Computed values

PBE+D3 run on PbB4O7 [Pmn21] finished: cell volume = 207.6 Å³, number of formula units Z = 2, volume per atom = 8.650 Å³
GGA-PBEsol run on hexagonal Fe6GeGa [P-6m2] finished: cell volume = 92.03 Å³, number of atoms in the cell = 8